First-principles data

When the point defect Hg_Se in cinnabar-type HgSe (P3221) is calculated with r²SCAN+rVV10 with HSE06 band edges, the number of unpaired electrons per defect of charge +2 is 0.00, the number of unpaired electrons per defect of charge +1 is 1 and the number of unpaired electrons per defect of charge 0 is 0.00. We ran r²SCAN on the inner-shell 4f electrons of Bi atoms in orthorhombic AuBi2Sr (Cmcm) (reference: bismuth, in space group 166) and found that its binding energy relative to the Fermi level is 156.78 eV, its chemical shift of the core level is -0.22 eV, its initial-state core-level shift is 0.04 eV and its core-hole screening contribution to the binding energy shift is -0.26 eV. We ran r²SCAN on Ag2Mg3F8 (C2/m) and found that its band-gap shift per unit pressure is -4.4 meV/GPa, its calculated ∂Eg/∂(ln V) is 0.28 eV, its calculated direct-gap volume deformation potential aV is 0.02 eV and its K is 62.8 GPa. We ran r²SCAN on rhombohedral In3Te2 (R-3m) and found that its intrinsic resistivity at 300 K is 31.8 micro-ohm cm. We ran HSE06 on the (001) facet of orthorhombic Cu2F8Zr (I222) (outermost layer 2 F, subsurface Cu and 2 F, from the bulk band edges) and found that its surface ionization energy is 9.77 eV. We ran AM05 on hexagonal Au3Ru (P-6m2) and found that its net magnetization is 0.21 μ_B/atom. We ran r²SCAN on hexagonal C2Sc4SeTe (P-6m2) and found that its imaginary part of the interband dielectric function at 3 eV is 7.4 and its imaginary part of the interband dielectric function at 5 eV is 8.9. We ran r²SCAN on tetragonal Co3Zn4 (I4/mmm) and found that its free-carrier plasma frequency is 6.39 eV, its √⟨v_F²⟩ is 7.15 ×10⁵ m/s, its bulk resistivity × electron mean free path is 10.8 ×10⁻¹⁶ Ω m², its minimum plasma frequency is 5.94 eV, its largest principal plasma frequency is 6.60 eV and its resistivity × MFP along the best axis is 9.37 ×10⁻¹⁶ Ω m². When trigonal F6Mg2Mn (P-31m) is calculated with r²SCAN+U, the vibrational Helmholtz free energy at 50 K is 56 meV atom⁻¹, the vibrational Helmholtz free energy at 100 K is 55 meV atom⁻¹, the vibrational Helmholtz free energy at 200 K is 46 meV atom⁻¹, the vibrational Helmholtz free energy at 298 K is 28 meV atom⁻¹, the vibrational Helmholtz free energy at 600 K is -63 meV atom⁻¹ and the vibrational Helmholtz free energy at 1000 K is -241 meV atom⁻¹. We ran r²SCAN+rVV10 on tetragonal As3FSr5 (I4/mcm) and found that its energy separation ΔE to the next valence band is 0.00 eV. We ran r²SCAN+rVV10 on Rb3Ac2PuSe6 (C2/m) and found that its abs(m_spin) on Pu (SOC) is 4.67 μ_B and its total spin magnetic moment with spin-orbit coupling is 4.85 μB per formula unit. We ran HSE06 on the point defect Va_N in melt-quenched amorphous Al–N (50 at.% Al and 50 at.% N) (average over sites) (remark: this method failed its lab check in oxides; a learned potential made the glass; only 3 of 6 sites gave a value) and found that its effective correlation energy U for charge state 0 is 0.05 eV.